## Zn3PI3 (Pm)
PET-OMAD-S (machine-learned potential) results
cell volume V: 201.9 Å³
number of atoms in the cell: 7
volume per atom: 28.85 Å³

## orthorhombic cesium triiodide (CsI3) (Pnma, orthorhombic)
r2SCAN results
cell volume V: 799.2 Å³
number of formula units Z: 4

## monoclinic Ag3 Au2 Mg2 (C2/m, monoclinic)
PBEsol results
cell volume V: 237.6 Å³
number of atoms in the cell: 14
volume per atom: 16.97 Å³

## triclinic C26H28CoN6O8 (P-1, triclinic)
r2SCAN+rVV10 results
cell volume V (69 atoms): 641.0 Å³

## monoclinic Hf1 O14 Sc4 Si2 Zr1 (Cm, monoclinic)
SevenNet-l3i5 (machine-learned potential) results
cell volume V: 590.7 Å³
number of formula units Z: 2
volume per atom: 13.42 Å³

## cotunnite-type barium bromochloride
r2SCAN+rVV10 results
cell volume V (12 atoms): 387.7 Å³
volume per atom: 32.31 Å³

## orthorhombic Mg1 Se2 Te1 Zn2 (Imm2, orthorhombic)
r2SCAN+rVV10 results
cell volume V: 306.6 Å³
number of formula units Z: 2

## rhombohedral Ga2 Li2 Pt1 (R-3m, rhombohedral)
r2SCAN results
cell volume V (hexagonal axes, Z = 3): 210.9 Å³

## orthorhombic ordered Ge0.25Si0.75O2 (Pmmm, orthorhombic)
PET-OMAD-S (machine-learned potential) results
cell volume V: 98.97 Å³
number of atoms in the cell: 12
volume per atom: 8.247 Å³

## AuCu3-type YSn3 (Pm-3m)
r2SCAN results
cell volume V: 103.2 Å³
number of formula units Z: 1
volume per atom: 25.80 Å³

## tetragonal ordered Ba0.5Sr0.5ZrO3 (P4/mmm, tetragonal)
PET-OMat-S+D3(BJ) (machine-learned potential) results
cell volume V: 146.1 Å³
number of atoms in the cell: 10

## cubic Fe1 Mn1 Ti2 (Fm-3m, cubic)
r2SCAN results
cell volume V: 225.3 Å³
number of formula units Z: 4